## La6Ge2RuS14 (P3, no. 143)
r2SCAN results
highest polar longitudinal optical phonon frequency: 435 cm⁻¹

## BaGa(BO3)F2 (P63/m, no. 176)
r2SCAN results
highest polar longitudinal optical phonon frequency: 1370 cm⁻¹

## Sr3Al2N4 (C2/c, no. 15)
r2SCAN results
highest polar longitudinal optical phonon frequency: 741 cm⁻¹

## TiS2 (titanium disulfide) (P63mc, no. 186)
r2SCAN and r2SCAN+rVV10 results
highest polar longitudinal optical phonon frequency: 397 cm⁻¹

## ordered Hg0.25Zn0.75S (Pmn21, no. 31)
r2SCAN results
highest polar longitudinal optical phonon frequency: 340 cm⁻¹

## LiCoPO4 (lithium cobalt phosphate) (C2/c, no. 15)
r2SCAN+U and HSE06 results
highest polar longitudinal optical phonon frequency: 1166 cm⁻¹

## ordered ZnSn0.5Si0.5As2 (I-4, no. 82)
r2SCAN results
highest polar longitudinal optical phonon frequency: 384 cm⁻¹

## C18H18CoN4O6 (P-1, no. 2)
r2SCAN+rVV10 and HSE06 results
highest polar longitudinal optical phonon frequency: 3577 cm⁻¹

## Ca2MnVO7 (Cm, no. 8)
r2SCAN+U and HSE06 results
highest polar longitudinal optical phonon frequency: 994 cm⁻¹

## PbO (lead(II) oxide) (Pnma, no. 62)
r2SCAN and r2SCAN+rVV10 results
highest polar longitudinal optical phonon frequency: 534 cm⁻¹

## MnAl2WO8 (Cmmm)
r2SCAN+U and HSE06 results
highest polar longitudinal optical phonon frequency: 892 cm⁻¹

## distorted antiperovskite Ca3AsN
r2SCAN results
highest polar longitudinal optical phonon frequency: 502 cm⁻¹

## BaGd2NiO5 (Immm, no. 71)
r2SCAN+U and HSE06 results
highest polar longitudinal optical phonon frequency: 769 cm⁻¹

## CsIn3 (I-4m2, no. 119)
r2SCAN results
highest polar longitudinal optical phonon frequency: 192 cm⁻¹

## Fe(NH3)2C2O4 (C2/c)
r2SCAN+U+rVV10 and HSE06 results
highest polar longitudinal optical phonon frequency: 3493 cm⁻¹

## In2HfF6 (P-3m1, no. 164)
r2SCAN and r2SCAN+rVV10 results
highest polar longitudinal optical phonon frequency: 546 cm⁻¹

## CaRh2O4 (Pnma)
r2SCAN results
highest polar longitudinal optical phonon frequency: 668 cm⁻¹

## Ca2V2O7 (calcium pyrovanadate) (P-1, no. 2)
r2SCAN results
highest polar longitudinal optical phonon frequency: 992 cm⁻¹

## ZnSiAsP (I212121, no. 24)
r2SCAN results
highest polar longitudinal optical phonon frequency: 480 cm⁻¹

## Na2ZrGe2O7 (P-1)
r2SCAN results
highest polar longitudinal optical phonon frequency: 957 cm⁻¹

## CrSbSe3 (Pnma)
r2SCAN+rVV10 and PBEsol+U results
highest polar longitudinal optical phonon frequency: 282 cm⁻¹

## CoGa2Se4 (I-4, no. 82)
r2SCAN and PBEsol+U results
highest polar longitudinal optical phonon frequency: 268 cm⁻¹

## GeO2 (germania) (C2, no. 5)
r2SCAN results
highest polar longitudinal optical phonon frequency: 983 cm⁻¹

## SrPt4P6 (C2/c, no. 15)
r2SCAN results
highest polar longitudinal optical phonon frequency: 463 cm⁻¹